DFT results

According to r2SCAN+rVV10, 1L-phosphorene contacted by IrO2 (110) (remark: the sheet didn't stay whole) has an ideal work of separation (unrelaxed) of 2.29 J/m2, a monolayer–substrate separation of 1.37 Å, a contact work function of 6.00 eV and a ΔE_vac on adding the sheet of -1.62 eV. At the r2SCAN+rVV10 level, monolayer GeSe on Sb(01-12) shows an ideal work of separation (unrelaxed) of 0.415 J/m2, a monolayer–substrate separation of 3.30 Å, a contact work function of 4.22 eV and a ΔE_vac on adding the sheet of 0.140 eV. According to r2SCAN+rVV10, 1L-PdS2 contacted by W (111) (remark: the sheet didn't stay whole) has an ideal work of separation (unrelaxed) of 6.409 J/m2, a monolayer–substrate separation of 1.347 Å, a contact work function of 4.250 eV and a ΔE_vac on adding the sheet of 1.165 eV. At the r2SCAN+rVV10 level, 1L-h-BN contacted by Nb2CS2 shows an ideal work of separation (unrelaxed) of 0.295 J/m2, a monolayer–substrate separation of 3.349 Å, a contact work function of 5.766 eV and a ΔE_vac on adding the sheet of -0.184 eV. According to r2SCAN+rVV10, monolayer GeS on V(110) (remark: the sheet didn't stay whole) has an ideal work of separation (unrelaxed) of 5.226 J/m2, a contact work function of 4.932 eV and a ΔE_vac on adding the sheet of -0.340 eV. According to r2SCAN+rVV10, 1L-BiOI contacted by Os (0001) has an ideal work of separation (unrelaxed) of 0.642 J/m2, a monolayer–substrate separation of 2.693 Å, a contact work function of 5.430 eV and a ΔE_vac on adding the sheet of -1.167 eV. At the r2SCAN+rVV10 level, 1L-Bi2Se3 contacted by TiN (110) (remark: the sheet didn't stay whole) shows an ideal work of separation (unrelaxed) of 2.67 J/m2, a monolayer–substrate separation of 2.26 Å, a contact work function of 3.08 eV and a ΔE_vac on adding the sheet of 1.86 eV. According to r2SCAN+rVV10, 1L-SnO contacted by Zr (0001) has an ideal work of separation (unrelaxed) of 1.48 J/m2, a monolayer–substrate separation of 2.67 Å, a contact work function of 4.32 eV and a ΔE_vac on adding the sheet of -0.486 eV. At the r2SCAN+rVV10 level, 1L-HfSe2 contacted by Bi (0001) shows an ideal work of separation (unrelaxed) of 0.294 J/m2, a monolayer–substrate separation of 3.22 Å, a contact work function of 4.15 eV and a ΔE_vac on adding the sheet of 0.764 eV. According to r2SCAN+rVV10, 1L-MoSSe (S side down) contacted by Ni (111) has an ideal work of separation (unrelaxed) of 1.47 J/m2, a monolayer–substrate separation of 2.03 Å, a contact work function of 4.99 eV and a ΔE_vac on adding the sheet of -0.675 eV. According to r2SCAN+rVV10, 1L-ZrS2 contacted by IrTe2 has an ideal work of separation (unrelaxed) of 0.278 J/m2, a monolayer–substrate separation of 3.328 Å and a contact work function of 5.123 eV. According to r2SCAN+rVV10, 1L-MoSe2 contacted by Cu3Au (111) has an ideal work of separation (unrelaxed) of 0.689 J/m2, a monolayer–substrate separation of 2.705 Å, a contact work function of 5.194 eV and a ΔE_vac on adding the sheet of -0.773 eV. At the r2SCAN+rVV10 level, 1L-WSe2 contacted by Rh (110) shows an ideal work of separation (unrelaxed) of 1.361 J/m2, a monolayer–substrate separation of 2.294 Å and a contact work function of 4.544 eV. According to r2SCAN+rVV10, 1L-α-In2Se3 (tetrahedral In down) contacted by Au (100) has an ideal work of separation (unrelaxed) of 0.553 J/m2, a monolayer–substrate separation of 2.735 Å, a contact work function of 5.143 eV and a ΔE_vac on adding the sheet of 0.613 eV. At the r2SCAN+rVV10 level, 1L-MoTe2 contacted by 1T-TaS2 shows an ideal work of separation (unrelaxed) of 0.319 J/m2, a monolayer–substrate separation of 3.475 Å, a contact work function of 5.187 eV and a ΔE_vac on adding the sheet of -0.322 eV. At the r2SCAN+rVV10 level, monolayer SnO on Ru(11-20) (remark: the sheet didn't stay whole) shows an ideal work of separation (unrelaxed) of 2.71 J/m2, a monolayer–substrate separation of 2.16 Å, a contact work function of 4.49 eV and a ΔE_vac on adding the sheet of 0.244 eV. At the r2SCAN+rVV10 level, 1L-PtSe2 contacted by Zr (0001) (remark: the sheet didn't stay whole) shows an ideal work of separation (unrelaxed) of 2.48 J/m2, a monolayer–substrate separation of 2.23 Å, a contact work function of 4.34 eV and a ΔE_vac on adding the sheet of 0.648 eV. At the r2SCAN+rVV10 level, monolayer GaS on 1T-TaS2 shows an ideal work of separation (unrelaxed) of 0.250 J/m2, a monolayer–substrate separation of 3.329 Å and a contact work function of 5.204 eV.